Computed values

[AM05] ZnAuZr2 [P4mm]: volume per atom = 19 Å³/atom
[DFT (PBEsol)] ZnIrTaMg [F-43m]: lowest optical phonon frequency at Γ (imaginary shown as negative) = 113.2 cm^-1